First-principles data

r²SCAN gives Li₂CeUS₄ (P2/m) a volume of the unit cell of 176.6 Å³ and a number of atoms in the cell of 8.